{"compound": "Cu2ZnGeTe4", "space_group": "I-42m", "method": "DFT (r2SCAN)", "cell volume (16 atoms) [Å³]": 435.1}
{"compound": "In6N2P2SbAs", "space_group": "P1", "method": "DFT (r2SCAN)", "cell volume (12 atoms) [Å³]": 281.9}
{"compound": "SrH2S2", "space_group": "P-3m1", "method": "rev-vdW-DF2", "cell volume [Å³]": 108.0, "number of formula units Z": 1}
{"compound": "C14 Laves phase NbFe2", "space_group": "P63/mmc", "method": "HSE06+D3", "cell volume (Z = 4) [Å³]": 164.8}